First-principles data

Calculations on the (102) face of C6H6CdN10O2S in P-1 (terminated by N over C2H2N, from the bulk band edges) with r2SCAN+rVV10 yield a surface ionization energy of 6.43 eV. With r2SCAN meta-GGA, we obtain for Sc8RhGa3 in P63mc a permittivity at 633 nm (ε1) of 0.97 and a permittivity at 633 nm (ε2) of 20. With r2SCAN+rVV10, we obtain for P2Pb2Sr in R-3m an energy of formation of -0.64 eV per atom. Calculations on AsLaPt in I41md with HSE06 hybrid DFT yield a computed band gap of 0.00 eV. With r2SCAN with HSE06's shift, we obtain for a-Ge9As18Te73 (at.%) (remark: a learned potential made the glass) a refractive index at 1550 nm of 4.477. With r2SCANh, we obtain for orthorhombic perovskite AlO3Sc an energy of formation of -3.61 eV per atom. Calculations on AgF6Fr2Ga in Fm-3m with DFT (PBEsol) yield a Poisson's ratio (Hill average) of 0.413. Calculations on LaMnOSe2 in C2/m (for T = 300 K) with r2SCAN meta-GGA yield a median free path (heat carriers) of 16 nm, a median speed (heat carriers) of 2.2 km/s and a median lifetime (heat carriers) of 7.2 ps. With r2SCAN+rVV10, we obtain for Be(NH3)2Cl2 in P21/c a mean Bader charge (Be) of 1.73 e, a mean Bader charge (N) of -1.34 e, a mean Bader charge (H) of 0.44 e and a mean Bader charge (Cl) of -0.83 e. Calculations on a film of HfRu(110) [Pm-3m] on ZrS2(0001) [P-3m1] with r2SCAN+rVV10 (remark: this method failed a lab check: work of separation) yield a work of separation of 2.15 J/m². With r2SCAN meta-GGA, we obtain for La3O6Sc in R-3 (for T = 600 K) a cubic forces at classical thermal displacements percent of harmonic of 20, a four phonon percent of heat carrying phonons scattering of 6 and a tunnelling percent of conductivity of 21. With r2SCAN meta-GGA, we obtain for AgGe2Y in P21/m a plasma frequency of 2.69 eV, a rms Fermi velocity of 5.35 ×10⁵ m/s, a resistivity times mean free path of 39.0 ×10⁻¹⁶ Ω m², a lowest plasma frequency of 2.52 eV, a highest plasma frequency of 2.84 eV and a resistivity times mean free path along best axis of 34.9 ×10⁻¹⁶ Ω m². With r2SCAN meta-GGA, we obtain for Ag2SbBS4 in Pmn21 an electron Frohlich coupling of 1.22, an electron polaron binding of 30 meV, an electron polaron mass of 0.75 m_e and a mean longitudinal polar phonon of 24 meV. With r2SCAN meta-GGA, we obtain for the (110) surface of L12 LaPd3 in Pm-3m (ending in half a plane of Pd over LaPd) a surface energy of 1.35 J/m². Calculations on a N_O center in BiO6VZn2 in P-1 (Wyckoff position 2i (0.44, 0.62, 0.19)) with r2SCAN with HSE06 band edges yield a transition level above valence band (+1/0) of 0.65 eV, a transition level below conduction band (+1/0) of 3.40 eV, a transition level above valence band (0/-1) of 1.27 eV and a transition level below conduction band (0/-1) of 2.78 eV. With HSE06 hybrid DFT, we obtain for CaNb2O6 in C2/m a computed least direct gap of 5.26 eV and a computed band gap with spin-orbit coupling of 5.26 eV. With r2SCAN with HSE06 band edges, we obtain for a Nb5Si3 contact to Si(111), with interfacial Mg (remark: this method failed its lab check) an electron barrier of 0.31 eV and a hole barrier of 0.81 eV. Calculations on Fe6Ge6Lu in P6/mmm with r2SCAN meta-GGA yield a nearest neighbours (Fe–Ge) of 2.51 Å, a nearest neighbours (Ge–Ge) of 2.53 Å and a nearest neighbours (Lu–Ge) of 2.80 Å. With optB88-vdW, we obtain for InN4ScZr2 in Cmmm a computed band gap of 0.00 eV. In the lab, unstrained MoO3 (Pnma) shows a band gap of 2.9 eV. Calculations on MoO3 in Cmcm ([100] axis strained uniaxially by -2%) with DFT-LDA yield a computed band gap of 0.00 eV. Measurements on Cu2CdSiS4 (Pmn21) find a density of 4.27 g/cm³ (orthorhombic, X-ray density). Calculations on Cu2CdSiS4 in Pmn21 with HSE06 hybrid DFT yield a density of 4.22 g/cm³ and an energy above competing phases of -31 meV/atom. With r2SCAN meta-GGA, we obtain for LaNd3O6 in R-3 an energy of formation of -3.60 eV per atom. With HSE06 hybrid DFT, we obtain for the (101) face of AgLaO4Ti in P4/nmm (terminated by O over La, from the bulk band edges) a surface electron affinity of 3.25 eV. Calculations on FeMn3Si4 in R3 (double counting: fixed, bands: r2scan, kelvin: 600) with r2SCAN+DMFT at 600 K with a fixed double counting, paramagnetic, with an assumed rate for phonons yield a paramagnet's resistivity at 600 K by DMFT of 186 μΩ cm. Calculations on Fe on Mg's site in MgTe in F-43m with r2SCAN+rVV10 with HSE06 band edges yield a transition level above valence band (+1/0) of 0.87 eV, a transition level below conduction band (+1/0) of 2.46 eV, a transition level above valence band (0/-1) of 2.57 eV and a transition level below conduction band (0/-1) of 0.76 eV. With r2SCAN with HSE06 band edges, we obtain for a V_Ti center in O8Sn3Ti in Immm (in the growth environment that most promotes this defect) (remark: further charges may be stable) a formation energy with Fermi level in mid gap of 8.07 eV. Calculations on Fe2Ge2Th in I4/mmm with r2SCAN meta-GGA (remark: With all its spins parallel, the crystal lies 11 meV per spin above this order in r2SCAN, which is far less than in the model. So its spins don't follow the model, and none of these values can be relied on) yield a Neel temperature of 201 K, a mean field temperature of 325 K, a magnon bandwidth of 470 meV and a fastest magnon speed of 86 km/s. With rev-vdW-DF2, we obtain for AgTiZr in I4mm an elastic Debye temperature of 313.5 K. With r2SCAN meta-GGA, we obtain for Au4CuSc5 in P4/mmm a bulk modulus of 112 GPa. Calculations on electrons in La11Y5O24 in C2 with r2SCAN with spin–orbit coupling yield a highest power factor over relaxation time (300 K) of 3.2 ×10¹⁰ W/(m K² s), a highest power factor over relaxation time (600 K) of 8.4 ×10¹⁰ W/(m K² s) and a highest power factor over relaxation time (900 K) of 14 ×10¹⁰ W/(m K² s). With r2SCAN meta-GGA, we obtain for Mo2PtRh5 in Amm2 a states at the Fermi level of 0.83 per eV per atom. With r2SCAN meta-GGA, we obtain for ZrTiSe3 in C2/m a plasma frequency of 2.38 eV, a rms Fermi velocity of 3.35 ×10⁵ m/s, a resistivity times mean free path of 31.0 ×10⁻¹⁶ Ω m², a lowest plasma frequency of 1.49 eV, a highest plasma frequency of 3.31 eV and a resistivity times mean free path along best axis of 17.0 ×10⁻¹⁶ Ω m².